First-principles data

PBEsol predicts that Si₅C₄Ge (space group Imm2) has a volume of the conventional unit cell (20 atoms) of 237.3 Å³ and a volume per atom of 11.86 Å³.

LDA gives Nb2Os (space group P-3m1) a volume of the conventional unit cell (6 atoms) of 95.50 Å³ and a volume per atom of 15.92 Å³.

PET-OMat-S (machine-learned potential) predicts that orthorhombic perovskite InLaO₃ has a volume of the conventional unit cell (20 atoms) of 289.4 Å³.

PET-OMAD-S (machine-learned potential) predicts that epsilon1-Cu3Ge (space group Pmmn) has a volume of the conventional unit cell of 97.70 Å³ and a number of atoms in the cell of 8.

r2SCAN predicts that PbFCl-type BaFBr has a volume of the conventional unit cell (6 atoms) of 152.5 Å³ and a volume per atom of 25.42 Å³.

PBEsol gives Ta₂PbO₆ (space group P4/mmm) a volume of the conventional unit cell of 124.1 Å³ and a number of formula units Z of 1.

r2SCAN predicts that Zn₃MgAg₂ (space group Cmcm) has a volume of the conventional unit cell of 386.7 Å³, a number of atoms in the cell of 24 and a volume per atom of 16.11 Å³.

r2SCAN+rVV10 gives Li2WSiN4 (space group I-42m) a volume of the conventional unit cell of 173.0 Å³ and a number of atoms in the cell of 16.

PET-OMAD-S (machine-learned potential) predicts that Zn₂Mg₂STe₃ (space group Cm) has a volume of the conventional unit cell of 445.3 Å³ and a number of formula units Z of 2.

PBEsol predicts that KNbS3 (space group R3m) has a volume of the conventional unit cell (hexagonal axes, Z = 3) of 342.9 Å³ and a volume per atom of 22.86 Å³.

rev-vdW-DF2 predicts that In₃B₅N₈ (space group Pmm2) has a volume of the conventional unit cell of 185.3 Å³, a number of atoms in the cell of 16 and a volume per atom of 11.58 Å³.

MACE-MPA-0 (machine-learned potential) predicts that ZnBa₂H₆ (space group Fmmm) has a volume of the conventional unit cell (Z = 4) of 510.9 Å³.

r2SCAN+rVV10 predicts that 1T-Gd2CCl2 (space group P-3m1) has a volume of the conventional unit cell of 112.2 Å³ and a number of atoms in the cell of 5.

r2SCAN+rVV10 gives CDW phase of 1T-TiSe₂ a volume of the conventional unit cell of 529.9 Å³, a number of formula units Z of 8 and a volume per atom of 22.08 Å³.

SevenNet-0 (machine-learned potential) predicts that Cu6Ge (space group R-3m) has a volume of the conventional unit cell (hexagonal axes) of 261.0 Å³ and a number of formula units Z of 3.

PET-OMat-S (machine-learned potential) predicts that Cr₅Nb₃ (space group Im-3m) has a volume of the conventional unit cell (16 atoms) of 226.6 Å³.

PBE+D3(BJ) predicts that Ga₆In₂Se₅S₃ (space group P3m1) has a volume of the conventional unit cell (16 atoms) of 393.4 Å³ and a volume per atom of 24.59 Å³.

r2SCAN predicts that AgHFNO₃ (space group P2₁2₁2₁) has a volume of the conventional unit cell (Z = 4) of 320.6 Å³.

HISS predicts that Ni₂MgTe₃ (space group P6₃22) has a volume of the conventional unit cell (12 atoms) of 245.3 Å³.

TM gives In₂Sr (space group Imma) a volume of the conventional unit cell of 346.6 Å³ and a number of atoms in the cell of 12.

PBEsol gives PbSi5Ge4C2 (space group Cm) a volume of the conventional unit cell (24 atoms) of 444.4 Å³.

r2SCAN gives Tb₂C₂Te (space group C2/c) a volume of the conventional unit cell of 406.8 Å³ and a number of atoms in the cell of 20.

PBEsol predicts that NiZrSi (space group P6₃mc) has a volume of the conventional unit cell (Z = 2) of 89.53 Å³.

optB86b-vdW predicts that PdCu4Sb (space group F-43m) has a volume of the conventional unit cell (Z = 4) of 336.2 Å³ and a volume per atom of 14.01 Å³.